tetragonal Bi2O2Se (bismuth oxyselenide) in #139; LDA; cell volume V 183.1 Å³; number of formula units Z 2
tetragonal Sr2ZnGa3Al4 in #115; r²SCAN; unit cell volume 209.5 Å³; number of atoms in the cell 10
orthorhombic Ca2Pt2Hg in #71; r²SCAN; cell volume V 222.6 Å³; number of atoms in the cell 10
monoclinic BaSnS2 in #14; r²SCAN+D3(BJ)-ATM; unit cell volume 464.1 Å³; number of formula units Z 4
half-Heusler HfRhBi; PBEsol; unit-cell volume (12 atoms) 255.1 Å³
orthorhombic HfGeSi in #22; PET-OMat-S (machine-learned potential); cell volume 410.1 Å³; number of atoms in the cell 24
Ge3N4 in I-43d; PET-MAD-S 1.6 (machine-learned potential); volume of the conventional unit cell (Z = 4) 314.6 Å³
trigonal TiS2 (titanium(IV) sulfide) in #164; r²SCAN+rVV10; unit cell volume 57.70 Å³; number of atoms in the cell 3; volume per atom 19.23 Å³
Na2GeO3 in Cmc21; r²SCAN; unit-cell volume 329.8 Å³; number of formula units Z 4; volume per atom 13.74 Å³
orthorhombic Sr2AgAuNi2Si4 in #21; r²SCAN+rVV10; conventional cell volume 359.1 Å³; number of atoms in the cell 20; volume per atom 17.96 Å³
cubic TiRhCuAl in #216; AM05; unit cell volume (16 atoms) 218.1 Å³
orthorhombic In3AlN4 in #26; LDA; unit cell volume 221.4 Å³; number of atoms in the cell 16
monoclinic Cu2SiSe3 in #9; HSE06; unit cell volume (Z = 4) 505.2 Å³
tetragonal CdZnSiGeAs4 in #82; HSE06; unit cell volume (16 atoms) 374.3 Å³
orthorhombic K2NaMoO5 in #57; r²SCAN+U; volume of the unit cell (36 atoms) 620.6 Å³; volume per atom 17.24 Å³
Mn4Pd8MgZnBi2 in C2/m; HISS; conventional cell volume (32 atoms) 534.1 Å³; volume per atom 16.69 Å³